Computed values

- Mg2Rh5SiB2 (P4/mbm): r²SCAN unit cell volume (20 atoms) 247.2 Å³, volume per atom 12.36 Å³
- NbCoPtSi2 (I-4m2): HSE12 unit cell volume 137.5 Å³, number of formula units Z 2
- SrO2 (Immm): r2SCAN+D3(BJ)-ATM unit cell volume 90.48 Å³, number of atoms in the cell 6, volume per atom 15.08 Å³
- NbZr3O8 (Pmmm): SevenNet-l3i5 (machine-learned potential) unit cell volume (Z = 1) 134.9 Å³